Crystal, Theory, Remark, Result
SiH/HfSe2 van der Waals heterostructure, r²SCAN+rVV10 with HSE06 band edges, this method failed a lab check: barrier for holes, valence band offset of HfSe2 with respect to SiH -0.348 eV
SnF3(100)/KCl(100) heterostructure, r²SCAN+rVV10 with HSE06 band edges, -, valence band offset of SnF3 with respect to KCl 0.259 eV; conduction band offset of SnF3 with respect to KCl -2.36 eV